Simulation summary

Formula	Space group	Method	Result
TiIrCoCu	F-43m	GGA-PBEsol	unit cell volume (Z = 4) 203.8 Å³; volume per atom 12.74 Å³
AgCd2AlSe4	I-42m	r2SCAN+rVV10	unit cell volume 420.6 Å³; number of atoms in the cell 16; volume per atom 26.29 Å³